Simulation summary

With r²SCAN, we obtain for CuAuInAlTe4 (I-4) a density of 6.30 g/cm³ and an energy above competing phases of 25 meV/atom.
Calculations on Bi2Cu2Nb3 (No. 139) with r²SCAN yield a density of 9.35 g/cm³, an energy above competing phases of 124 meV/atom, a cohesive energy of 4.45 eV/atom and a states at Fermi level of 0.56 per eV per atom.
With r²SCAN, we obtain for MnCo2B4 (Immm) a density of 6.69 g/cm³, an energy above competing phases of 33 meV/atom, a cohesive energy of 5.63 eV/atom and a states at Fermi level of 0.30 per eV per atom.
With HSE06+D3, we obtain for Br2S2Ti (No. 12) a density of 3.675 g/cm³, a mean distance to the nearest neighbour of 2.319 Å, a lattice constant a of 6.558 Å, a lattice constant b of 11.45 Å, a lattice constant c of 7.054 Å and a β of the conventional cell of 112.0 °.
Calculations on Pd8Se (P-62m) with r²SCAN yield a density of 11.2 g/cm³.
With r²SCAN, we obtain for Ag6TcF12 (R-3) a density of 5.66 g/cm³, an energy above competing phases of -5 meV/atom, a cohesive energy of 3.37 eV/atom and a states at Fermi level of 0.40 per eV per atom.
Calculations on Ga2Ge (No. 53) with r²SCAN yield a density of 5.72 g/cm³, an energy above competing phases of 58 meV/atom, a cohesive energy of 3.13 eV/atom and a states at Fermi level of 0.20 per eV per atom.
With r²SCAN, we obtain for Ti6PtAl (Pm-3) a density of 6.519 g/cm³, a mean distance to the nearest neighbour of 2.563 Å, a lattice constant a of 5.062 Å and a mean distance from the Ti site to its 14 nearest neighbours of 2.942 Å.